DFT results

compound, space group, theory, conventional cell volume [Å³], number of atoms in the cell
AlGaK2Te4, "I-4, No. 82", r²SCAN, 581.4, 16